vdW-DF-cx predicts that TiGe [F-43m] has a unit-cell volume of 196.1 Å³ and a number of formula units Z of 4. r2SCAN predicts that CoNi$_4$B$_5$ [Cmcm] has a unit cell volume (Z = 4) of 313.6 Å³. rigid-ion Morse (force field) predicts that ordered Ge$_{0.4}$Si$_{0.6}$O$_2$ [C2] has a volume of the unit cell of 714.2 Å³, a number of atoms in the cell of 30 and a volume per atom of 23.81 Å³. PBE predicts that Nb$_3$CAs$_2$ [P6$_3$/mmc] has a volume of the unit cell of 186.0 Å³ and a number of atoms in the cell of 12. r2SCAN predicts that BaNdNpO$_6$ [P$\bar{3}$1c] has a unit-cell volume (18 atoms) of 328.7 Å³. PET-OMat-S (machine-learned potential) gives NbMoN [P4/nmm] a unit cell volume of 75.98 Å³ and a number of formula units Z of 2. PBE+D3(BJ) gives Ta2N2PBr [Pc] a volume of the conventional unit cell (Z = 2) of 221.3 Å³ and a volume per atom of 18.44 Å³. r2SCAN predicts that PtCu$_3$ [P4/nmm] has a unit cell volume of 100.1 Å³ and a number of formula units Z of 2.